- Br2CdCs2I2 (space group Ama2): r2SCAN+rVV10 net magnetic moment 0.00 μB per formula unit
- Co2LaP2 (space group P4/nmm): PBEsol net magnetic moment 0.56 μB per formula unit
- Ca2O6OsPb (space group R3): r2SCAN net magnetic moment 2.0 μB per formula unit
- NaO5PRu (space group C2/c): r2SCAN net magnetic moment 0.00 μB per formula unit
- Li2CrF4 (space group C2/m): HSE06 net magnetic moment 0.00 μB per formula unit
- O6Pb2ThTi (space group P4mm): r2SCANh net magnetic moment 0.00 μB per formula unit
- FePbTeO6 (space group P-31c): r2SCAN (remark: doubtful; another spin order may be lower) net magnetic moment 2.00 μB per formula unit
- ClCoHO (space group P63mc): HSE06 (remark: other calculations of this phase find no net moment) net magnetic moment 3.0 μB per formula unit
- AgSe2Y (space group P3m1): r2SCAN net magnetic moment 0.00 μB per formula unit
- MnSb2 (manganese diantimonide) (space group I4/mcm): r2SCAN+rVV10 (remark: other calculations of this phase find no net moment) net magnetic moment 3.33 μB per formula unit
- SSe7Zn8 (space group P-42m): HSE06 net magnetic moment 0.00 μB per formula unit
- AlGaTe2 (space group P21): r2SCANh net magnetic moment 0.00 μB per formula unit
- NaSc4S5 (space group Immm): r2SCAN net magnetic moment 0.00 μB per formula unit
- B3CaGe (space group C2/m): PBE net magnetic moment 0.00 μB per formula unit
- CdAsP (space group Pna21): HSE06 net magnetic moment 0.00 μB per formula unit
- Cu8ScSi8U3 (space group I4mm): PBEsol (remark: another spin order may be lower) net magnetic moment 6.19 μB per formula unit
- NiO4Sr3 (space group R-3c): LDA+U (remark: other calculations of this phase find no net moment) net magnetic moment 2.0 μB per formula unit
- Co2Ag2Ru (space group I4mm): PBEsol (remark: another spin order may be lower) net magnetic moment 2.65 μB per formula unit
- MoS4V (space group P-6m2): rev-vdW-DF2 net magnetic moment 0.72 μB per formula unit
- Hf2Re3W (space group P63/mmc): PBE net magnetic moment 0.00 μB per formula unit
- PtPu (space group Cmcm): LDA (remark: other calculations of this phase find no net moment) net magnetic moment 5.21 μB per formula unit
- CsCuNd2SSe3 (space group Cmcm): HSE06 (remark: 4f moments left out) net magnetic moment 0.00 μB per formula unit
- beta-tungsten monoboride (space group Cmcm): PBEsol net magnetic moment 0.00 μB per formula unit
- Co4Rh3 (space group R3m): PBEsol (remark: another spin order may be lower) net magnetic moment 7.48 μB per formula unit
- Li2O3Ta (space group Pmc21): r2SCAN net magnetic moment 0.00 μB per formula unit
- BeK2P2Rb2 (space group R-3m): HSEsol net magnetic moment 0.00 μB per formula unit
- HfNbCrN3 (space group C2/c): r2SCAN (remark: another spin order may be lower) net magnetic moment 2.97 μB per formula unit
- La3Cu2Ge3 (space group Cmcm): r2SCAN net magnetic moment 0.00 μB per formula unit
- La2Ni2Zn (space group Immm): r2SCAN net magnetic moment 0.00 μB per formula unit
- Ca6TeO6(O2)3 (space group R-3): r2SCAN net magnetic moment 0.00 μB per formula unit
- double perovskite CaMnO6Ti2 (space group P42mc): r2SCAN+U net magnetic moment 0.00 μB per formula unit
- AsH2Rb (space group Pc): r2SCAN net magnetic moment 0.00 μB per formula unit